Lu3AuO6 [P-1], on the lattice of Lu3CuO6 by r2SCAN → calculated lowest direct bandgap 2.505 eV
Mg<sub>3</sub>BeSeTe<sub>3</sub> [No. 25] by ωB97X → calculated lowest direct bandgap 7.213 eV